formula	symmetry	functional	15 component of the elastic stiffness tensor in Voigt notation [GPa]
Ba2La2CoTe2O12	No. 148	r2SCAN+U	-0.1